Simulation summary

[PBEsol+DMFT] tetragonal MoBa2O4 (space group I4/mmm): electronic heat capacity coefficient γ = 15.603 mJ/(mol K²)
[PBEsol+DMFT] TaNi3 (space group Pmmn), +2% uniaxial strain along [100], other dimensions held: electronic heat capacity coefficient γ = 6.800 mJ/(mol K²)
[PBEsol+DMFT] tetragonal MoSrPO2 (space group P4/mmm), 8 GPa: electronic heat capacity coefficient γ = 4.450 mJ/(mol K²)
[PBEsol+DMFT] Mo2Sn3Pb (space group Fmm2): electronic heat capacity coefficient γ = 9.204 mJ/(mol K²)
[PBEsol+DMFT] tetragonal SnCo2Sc (space group P4/mmm), P4/mmm-ordered, unlike-pair fraction 67%: electronic heat capacity coefficient γ = 20.712 mJ/(mol K²)
[PBEsol+DMFT] B2 GaCo: electronic heat capacity coefficient γ = 3.728 mJ/(mol K²)
[PBEsol+DMFT] ZrRu3C (space group R-3m): electronic heat capacity coefficient γ = 4.510 mJ/(mol K²)
[PBEsol+DMFT] rhombohedral Al3CuTi4 (11-20) surface (space group R3m), film thickness 4.3 Å: electronic heat capacity coefficient γ = 29.120 mJ/(mol K²)
[PBEsol+DMFT] cubic ordered W0.25Mo0.75 (space group Fm-3m): electronic heat capacity coefficient γ = 1.429 mJ/(mol K²)
[PBEsol+DMFT] tetragonal RuSrO3 (space group I4/mcm), 3 GPa: electronic heat capacity coefficient γ = 37.580 mJ/(mol K²); vs measured: RuSrO3 (Pnma) at ambient pressure: Sommerfeld coefficient 33 mJ/(mol K²)
[PBEsol+DMFT] CoGaSn (space group F-43m): electronic heat capacity coefficient γ = 6.015 mJ/(mol K²)
[PBEsol+DMFT] tetragonal Cu3Co4 (space group I4/mmm): electronic heat capacity coefficient γ = 98.91 mJ/(mol K²)
[PBEsol+DMFT] rhombohedral Ti3Y5Sb8 (space group R-3m): electronic heat capacity coefficient γ = 38.24 mJ/(mol K²)
[PBEsol+DMFT] BiCuO4 (space group Cmmm), +1% biaxial strain in the (001) plane, other dimensions held: electronic heat capacity coefficient γ = 9.432 mJ/(mol K²)
[PBEsol+DMFT] tetragonal Ni2BaP2 (space group I4/mmm), (001) in-plane biaxial strain of +1.2%: electronic heat capacity coefficient γ = 8.955 mJ/(mol K²)
[PBEsol+DMFT] tetragonal ZnRh2Nb (space group I4/mmm): electronic heat capacity coefficient γ = 3.808 mJ/(mol K²)
[PBEsol+DMFT] orthorhombic Fe2NbB4 (space group Immm): electronic heat capacity coefficient γ = 31.080 mJ/(mol K²)
[PBEsol+DMFT] orthorhombic V2P (space group Pnma): electronic heat capacity coefficient γ = 6.342 mJ/(mol K²)
[PBEsol+DMFT] monoclinic Pt2SnVSe8 (space group C2/m): electronic heat capacity coefficient γ = 47.48 mJ/(mol K²)
[PBEsol+DMFT] orthorhombic Co3Ir (space group Imm2): electronic heat capacity coefficient γ = 49.76 mJ/(mol K²)
[PBEsol+DMFT] tetragonal Mo4Nb (100) surface (space group I4/m), film thickness 3.5 Å: electronic heat capacity coefficient γ = 17.385 mJ/(mol K²)
[PBEsol+DMFT] L12 CoNi3: electronic heat capacity coefficient γ = 112.60 mJ/(mol K²)
[PBEsol+DMFT] trigonal VSn3Se3Te5 (space group P3m1), constrained to the Mo3VSe3Te5 lattice: electronic heat capacity coefficient γ = 26.29 mJ/(mol K²)
[PBEsol+DMFT] trigonal PdFeRe (space group P3m1) (remark: not the ground state): electronic heat capacity coefficient γ = 9.132 mJ/(mol K²)
[PBEsol+DMFT] CoTi2S4 (space group C2/m), (010) surface, 6.6 Å film: electronic heat capacity coefficient γ = 11.711 mJ/(mol K²)
[PBEsol+DMFT] triclinic Nb2CuS5O (space group P1), +3% uniaxial deformation along [010]: electronic heat capacity coefficient γ = 6.741 mJ/(mol K²)
[PBEsol+DMFT] Ta2VFe3 (space group R-3m): electronic heat capacity coefficient γ = 31.422 mJ/(mol K²)
[PBEsol+DMFT] Pt5Cr, thin (010)-oriented layer, t ≈ 12 Å, outermost Pt atoms replaced with Ir: electronic heat capacity coefficient γ = 38.544 mJ/(mol K²)
[PBEsol+DMFT] TiCoNi2 (space group P4/mmm), +2% biaxial strain in the (001) plane: electronic heat capacity coefficient γ = 19.692 mJ/(mol K²)
[PBEsol+DMFT] trigonal Ni4Co3Fe3 (space group P3m1): electronic heat capacity coefficient γ = 120.9 mJ/(mol K²)
[PBEsol+DMFT] AuPd2Sn (space group P3m1), on the lattice of AuAg2Sn: electronic heat capacity coefficient γ = 4.476 mJ/(mol K²)
[PBEsol+DMFT] orthorhombic Pd3Cu5Ni (space group Imm2): electronic heat capacity coefficient γ = 13.653 mJ/(mol K²)